DFT results

crystal  space group  system  functional  remark  result
FrMgNiF6  Imma  -  r2SCAN+U  -  hole effective mass along [010] 7.0 m₀; m<sub>h</sub>* along c 10 m₀; hole effective mass along the a axis 24 m₀
tetragonal Ni<sub>3</sub>P (110) on cubic GaP (110)  -  -  r2SCAN+rVV10 with HSE06 band edges  this method failed a lab check: a barrier's change between two metals on one substrate  electron barrier height 1.30 eV; hole barrier height 0.92 eV
SrGa<sub>3</sub>Al<sub>4</sub> intermetallic  P4/mmm  -  PET-OMat-S (machine-learned potential)  -  min. optical phonon freq. at Γ (imag. as negative) 56.63 cm-1
monoclinic In<sub>2</sub>Ge<sub>2</sub>O<sub>7</sub>  -  neutral oxygen-site vacancy  r2SCAN meta-GGA  -  vacancy-induced change in total magnetic moment 0.00 μ_B
Ag<sub>7</sub>Pd<sub>2</sub> intermetallic  I4/mmm  -  r2SCAN meta-GGA  -  mean atomic volume 16.7 Å3/atom
Ca<sub>11</sub>Bi<sub>10</sub> intermetallic  I4/mmm  (110) surface, top layer Ca<sub>2</sub>Bi (out of Ca<sub>4</sub>Bi), then Ca and, on the other side, top layer 2 Ca (out of Ca<sub>4</sub>Bi), then Ca<sub>4</sub>Bi<sub>8</sub>  r2SCAN+rVV10  -  average surface energy 0.69 J m-2; directionally averaged mean tensile surface stress f 0.6 N/m
V2CrCo  P4/mmm  -  r2SCAN meta-GGA  -  V-3d N(E<sub>F</sub>) per eV per V atom 0.86; Cr-3d N(E<sub>F</sub>) per eV per Cr atom 0.53; Co-3d N(E<sub>F</sub>) per eV per Co atom 0.41
VHf<sub>3</sub>S<sub>2</sub>Se<sub>6</sub>  Cm  isolated sheet, 2 layers  r2SCAN+D3(BJ)  -  cleavage energy E<sub>cl</sub> 0.38 J m-2
ZrSnSe<sub>3</sub> (zirconium tin selenide)  R-3  -  r2SCAN+rVV10  -  mean atomic volume 27.4 Å3/atom
MgZn<sub>4</sub>Ga intermetallic  F-43m  -  r2SCAN meta-GGA  -  heat of formation 0.00 eV per atom
SrCa2Zn2Ga7  R-3m  -  HSE06 hybrid DFT  -  calculated band gap E<sub>g</sub> 0.00 eV
CsAgC2  P4/mmm  -  rev-vdW-DF2  -  min. optical phonon freq. at Γ (imag. as negative) 31.81 cm-1
WCs<sub>3</sub>O<sub>3</sub>F<sub>3</sub>  R3  -  HSE06+BSE  -  lowest direct exciton binding energy 3.040 eV; energy of the first bright exciton 4.521 eV; index of refraction n at a wavelength of 589 nm accounting for electron-hole attraction 1.741
Zn<sub>4</sub>Mg<sub>2</sub>Se<sub>4</sub>STe  P1  -  AM05  doubtful: it includes the strain energy of another functional's geometry  heat of formation -0.80 eV per atom
Ta<sub>3</sub>VMo<sub>4</sub> intermetallic  P4/mmm  -  r2SCAN meta-GGA  -  closest V–Mo contact distance 2.70 Å; closest Ta–Mo contact distance 2.77 Å
Rh<sub>6</sub>LaGeAs<sub>3</sub>  P-6m2  -  r2SCAN meta-GGA  -  closest Rh–As contact distance 2.46 Å; closest Rh–Ge contact distance 2.51 Å; closest La–As contact distance 3.09 Å